Calculated properties

ThSnAs (space group P4/nmm) / r2SCAN+rVV10 / volume: 26.1 Å³/atom
WMoS₂Te₂ (space group Cm), 2D form, 1 layer thick / r2SCAN+D3(BJ) / cleavage energy: 0.40 J/m2
Li₂B₃C₃ (space group P6₃/mcm) / PBE / net moment: 0.00 μB/atom
BeCdSSe (space group P3m1), -1.2% equibiaxial strain in (0001) / PET-OMat-S (machine-learned potential) / energy relative to the unstrained cell: 1.888 meV/atom / mean in-plane stress, positive in tension: -1.190 GPa